Calculated properties

r2SCAN + SOC predicts that electrons in Ge2O3 in R-3 has a 900 K Seebeck coefficient when doped to 1e+18 carriers per cubic centimeter of -776 μV K⁻¹, a 900 K Seebeck coefficient when doped to 1e+19 carriers per cubic centimeter of -577 μV K⁻¹, a 900 K Seebeck coefficient when doped to 1e+20 carriers per cubic centimeter of -379 μV K⁻¹ and a 900 K Seebeck coefficient when doped to 1e+21 carriers per cubic centimeter of -180 μV K⁻¹.

r2SCAN gives V2MoRh in P4/mmm an interband part of Im ε(ω) at a photon energy of 0.5 eV of 76, an interband part of Im ε(ω) at a photon energy of 0.75 eV of 83, an interband part of Im ε(ω) at a photon energy of 1 eV of 51, an interband part of Im ε(ω) at a photon energy of 1.25 eV of 43, an interband part of Im ε(ω) at a photon energy of 1.5 eV of 57 and an interband part of Im ε(ω) at a photon energy of 2 eV of 35.

r2SCAN+rVV10 gives SnCdAg<sub>2</sub>Te<sub>2</sub>Se<sub>2</sub> in Fmm2 (remark: may be too low, without LO-TO splitting) a highest lattice vibrational frequency of 218 cm^-1.

r2SCAN with HSE06 band edges gives a missing O atom (V<sub>O</sub>) in β-CaB<sub>4</sub>O<sub>7</sub> (on the 2a site, fractional coordinates 0, 0.78, 0.6) a N<sub>unpaired</sub> (q = +2) of 0.00, a N<sub>unpaired</sub> (q = 0) of 0.00, a N<sub>unpaired</sub> (q = -1) of 1 and a N<sub>unpaired</sub> (q = -2) of 0.00.

PET-OMAD-S (machine-learned potential) predicts that W<sub>2</sub>Ti<sub>2</sub>CN<sub>3</sub> in Pmm2 has a G<sub>VRH</sub> of 158.5 GPa, a Young's modulus E in the Hill approximation of 403.1 GPa, a Poisson's ratio from the Hill-averaged bulk and shear moduli of 0.272, a polycrystalline longitudinal sound velocity of 6.843 km/s, a v<sub>t</sub> (polycrystal) of 3.833 km/s and a Debye temperature derived from elastic moduli of 590.4 K.

r2SCAN+U predicts that Ba2FeSbO6 in Fm-3m has a ΔE<sub>hull</sub> of 0.0 meV atom⁻¹, a crystal density of 6.82 g/cm³ and a ΔE<sub>f</sub> with SOC of -2.428 eV/atom.

r2SCAN+U gives MnOF<sub>2</sub> in P2<sub>1</sub>/c a ΔE<sub>hull</sub> of 124 meV atom⁻¹ and a crystal density of 3.44 g/cm³.

BLYP predicts that hexagonal MnPtGa in P63/mmc has a formation energy from the elements of -0.4 eV/atom.

r2SCAN gives Ag<sub>2</sub>Ba<sub>2</sub>SeSF<sub>2</sub> in P4mm a c<sub>v</sub> at 298 K of 0.298 kJ/(kg K).

r2SCAN predicts that HfTeO5 in C2/c (at 600 K) has a phonon frequency at 50% of cumulative κ<sub>lat</sub> (grain size 100 nm) of 102 cm^-1 and a phonon frequency at 90% of cumulative κ<sub>lat</sub> (grain size 100 nm) of 307 cm^-1.

r2SCAN predicts that Al<sub>2</sub>MgO<sub>4</sub> in Cmcm has a NN Al–O separation of 1.84 Å and a NN Mg–O separation of 2.02 Å.

HSE06 predicts that Ta on Ca's site in Ca2Ta2O7 in C2/m (remark: further charges may be stable) has an E(2+/3+) - E<sub>VBM</sub> of 3.83 eV, an E<sub>CBM</sub> - E(2+/3+) of 2.42 eV, an E(0/2+) - E<sub>VBM</sub> of 5.07 eV, an E<sub>CBM</sub> - E(0/2+) of 1.18 eV, an E(−/0) - E<sub>VBM</sub> of 5.25 eV and an E<sub>CBM</sub> - E(−/0) of 1.00 eV.

r2SCAN gives GaRh<sub>3</sub>Mn<sub>2</sub> in Cmmm a 4p-projected electron count per Ga site in the occupied bands of 2.3 and a band center ε_4p − E<sub>F</sub> of occupied Ga states of -3.86 eV.

HSE06 predicts that O vacancy in Pd(NO3)2 in P21/c (site 4e at 0.33 0.19 0.96) has an E(−/0) - E<sub>VBM</sub> of 3.30 eV and an E<sub>CBM</sub> - E(−/0) of 0.24 eV.

HSE06 gives a random solid solution of GaAs<sub>0.893</sub>P<sub>0.107</sub> in P6<sub>3</sub>mc a band gap from the valence band maximum to the conduction band edge near k = (0.45, 0, 0.33) of 1.78 eV.

r2SCAN gives ordered Cd<sub>0.25</sub>Zn<sub>0.75</sub>O in Pmn2<sub>1</sub> (remark: no self-trapped carrier was found) a self-trapping energy E<sub>ST</sub> of a hole of 0.00 eV.